Simulation summary

crystal & space group & system & method & remark & result \\
\hline
HgCs$_2$IBr$_3$ & Immm & - & LDA & - & lowest optical phonon at the zone centre (negative if imaginary) 10.11 cm⁻¹ \\
PbMgLi$_2$Se$_4$ & I$\bar{4}$ & - & r2SCAN & - & lowest optical phonon at the zone centre (negative if imaginary) 62.81 cm⁻¹ \\
TiSc$_4$O$_8$ & C2/m & - & MACE-MPA-0 (machine-learned potential) & - & lowest optical phonon at the zone centre (negative if imaginary) -201.4 cm⁻¹ \\
In2AlGaTe4 & P1 & - & r2SCAN & - & lowest optical phonon at the zone centre (negative if imaginary) 23.60 cm⁻¹ \\
Mg6Al2N & Fm-3m & - & PET-OMat-S (machine-learned potential) & - & lowest optical phonon at the zone centre (negative if imaginary) 111.8 cm⁻¹ \\
Tl2Se & P-3m1 & on the lattice of In2Se & HSE06 & - & lowest optical phonon at the zone centre (negative if imaginary) 65.11 cm⁻¹ \\
AlAgO$_2$ & P6$_3$/mmc & (11$\bar{2}$0) biaxial strain, ε = -1.5% & r2SCAN & - & lowest optical phonon at the zone centre (negative if imaginary) 35.06 cm⁻¹; mean electronic relative permittivity 5.298; long-wavelength refractive index (mean over directions) 2.302 \\
ZnSiSb$_2$ & I$\bar{4}$2d & (100) biaxial strain, ε = +0.5% & PBEsol & - & lowest optical phonon at the zone centre (negative if imaginary) 53.20 cm⁻¹ \\
ordered CdSn$_{0.5}$Ge$_{0.5}$As$_2$ & I$\bar{4}$2m & - & r2SCAN & - & lowest optical phonon at the zone centre (negative if imaginary) 46.30 cm⁻¹; mean lattice thermal conductivity at 300 K 7.063 W/(m K); lattice thermal conductivity across the c axis at 300 K 7.728 W/(m K); lattice thermal conductivity along the c axis at 300 K 5.733 W/(m K); mean lattice thermal conductivity at 300 K with a single isotope of each element 7.201 W/(m K) \\
CuBi2VO6 & C2/m & on the lattice of CuBi2MnO6 & PBEsol & doubtful & lowest optical phonon at the zone centre (negative if imaginary) -99.10 cm⁻¹ \\
ordered Mg$_{0.5}$Hg$_{0.5}$Te & P$\bar{4}$m2 & (001) biaxial strain, ε = -0.5% & r2SCAN & - & lowest optical phonon at the zone centre (negative if imaginary) 30.46 cm⁻¹ \\
Ti$_4$Si$_2$CN & P$\bar{3}$m1 & - & HSE06 & - & lowest optical phonon at the zone centre (negative if imaginary) 125.0 cm⁻¹ \\
ordered AuAlS$_{0.5}$Se$_{1.5}$ & C2 & - & PET-OMAD-S (machine-learned potential) & - & lowest optical phonon at the zone centre (negative if imaginary) 46.24 cm⁻¹ \\
Al$_2$CuAgO$_4$ & P$\bar{6}$m2 & (0001) biaxial strain, ε = -2.4% & r2SCAN & - & lowest optical phonon at the zone centre (negative if imaginary) 63.56 cm⁻¹; mean electronic relative permittivity 5.434; long-wavelength refractive index (mean over directions) 2.331; birefringence (extraordinary less ordinary index) -0.224 \\
AlRuTi$_2$ & Immm & - & PBEsol & - & lowest optical phonon at the zone centre (negative if imaginary) 184.7 cm⁻¹; electron-phonon coupling constant λ 0.614; electrons' mean free path at 300 K 2.870 nm \\
GaNaH$_4$ & F$\bar{4}$3m & - & MACE-MPA-0 (machine-learned potential) & - & lowest optical phonon at the zone centre (negative if imaginary) -470.9 cm⁻¹ \\